{"formula": "PdCoGeSi", "sg": "Pm", "xc": "DFT-PBEsol", "cell volume V [Å³]": 108.7, "number of formula units Z": 2}
{"formula": "NiFe", "sg": "R-3m", "xc": "DFT-PBE", "unit cell volume (hexagonal axes, 6 atoms) [Å³]": 67.91}
{"formula": "CaZn", "sg": "Cmcm", "xc": "PET-OMat-S (machine-learned potential)", "conventional cell volume [Å³]": 212.7, "number of formula units Z": 4, "volume per atom [Å³]": 26.59}
{"formula": "BeMnAl2O6", "sg": "P2_1", "xc": "r2SCAN+U", "cell volume V [Å³]": 169.6, "number of atoms in the cell": 20, "volume per atom [Å³]": 8.480}
{"formula": "CoFeNi6", "sg": "Cmmm", "xc": "MEAM (force field)", "cell volume (Z = 4) [Å³]": 355.7, "volume per atom [Å³]": 11.12}
{"formula": "In4PAs2Sb", "sg": "R3m", "xc": "DFT (LDA)", "volume of the unit cell (hexagonal axes) [Å³]": 675.4, "number of formula units Z": 3, "volume per atom [Å³]": 28.14}
{"formula": "Ta2O5", "sg": "Pmmn", "xc": "TM", "unit cell volume (14 atoms) [Å³]": 196.1, "volume per atom [Å³]": 14.01}
{"formula": "Rb2PbCl6", "sg": "P-3m1", "xc": "HISS+SOC", "volume of the conventional unit cell (Z = 1) [Å³]": 280.0}
{"formula": "Hg3SnSe2Br6", "sg": "C2/m", "xc": "DFT-r2SCAN", "unit cell volume [Å³]": 786.9, "number of atoms in the cell": 24, "volume per atom [Å³]": 32.79}
{"formula": "Li4SiCO6", "sg": "C2", "xc": "DFT-PBE", "unit cell volume [Å³]": 255.2, "number of atoms in the cell": 24}
{"formula": "BeCdGe2P4", "sg": "I-4", "xc": "DFT-r2SCAN", "cell volume (16 atoms) [Å³]": 318.2, "volume per atom [Å³]": 19.89}
{"formula": "CsCl-type TmMg", "xc": "DFT-r2SCAN", "unit cell volume (2 atoms) [Å³]": 56.03, "volume per atom [Å³]": 28.01}